First-principles data

| Crystal | Space group | Functional | Theoretical energy band gap [eV] |
|---|---|---|---|
| tetragonal ordered SbOBr<sub>0.5</sub>Cl<sub>0.5</sub> | P4mm | DFT-HSE06 | 2.5 |
| tetragonal TiPbO<sub>4</sub> | I4<sub>1</sub>md | DFT-r2SCAN | 1.5 |
| monoclinic PbMg<sub>2</sub>GeO<sub>4</sub> | Cm | HSE06@PBE | 2.5 |
| orthorhombic Ba<sub>3</sub>B<sub>2</sub>N<sub>4</sub> (barium nitridoborate) | P2<sub>1</sub>2<sub>1</sub>2<sub>1</sub> | DFT-HSE06 | 3.6 |
| tetragonal HfP<sub>2</sub>S<sub>6</sub> | P4<sub>2</sub>/m | DFT-HSE06 | 2.8 |
| orthorhombic GaFe<sub>2</sub>Y | Pmma | DFT-r2SCAN | 0.0 |
| tetragonal BiSn | I-4m2 | r²SCAN+rVV10 | 0.0 |
| Ba2Au2Ge | C2/m | DFT-r2SCAN | 0.0 |
| YSc5Pt6 | Cmmm | DFT-r2SCAN | 0.0 |
| Tl5NpS5 | P-1 | r²SCAN+rVV10 | 0.8 |
| orthorhombic ordered In<sub>0.25</sub>Ga<sub>0.75</sub>P<sub>0.5</sub>Sb<sub>0.5</sub> | Cmm2 | B3PW91 | 0.8 |
| Gd3NpO4Br4 | Amm2 | DFT-HSE06 | 3.2 |